Simulation summary

1. tetragonal Zr3Zn [P4/nmm]: r2SCAN magnetic moment per formula unit 0.00 μB
2. rhombohedral Hf15Ti4C16As4 [R-3m]: r2SCAN+rVV10 magnetic moment per formula unit 0.00 μB
3. monoclinic LiTi(HF2)F4 [C2/c]: HSEsol magnetic moment per formula unit 0.00 μB
4. tetragonal ScNiRu2C [P4/mmm]: r2SCAN magnetic moment per formula unit 1.05 μB